K diffusing interstitially in zinc-blende boron arsenide (+1 charge state) was studied in HSE06, where its Em (3D) equals 1.36 eV.
Sn diffusing interstitially in diamond-cubic germanium (+2 charge state) was studied in r2SCAN, where its Em (3D) equals 1.29 eV.
Within HSE06, Ti diffusing interstitially in zircon-type ZrSiO4 (+4 charge state) (remark: In r2SCAN a form with the displaced host atom further from the guest, or the host further rearranged, lies up to 0.6 eV below the lowest compact form; this method missed its lab check) is found to have an energy barrier to migration along [0 0 1] of 0.66 eV.
O diffusing interstitially in 4H-silicon carbide (neutral) was studied in HSE06 (remark: this method missed its lab check), where its migration energy within the (0 0 1) plane equals 3.16 eV.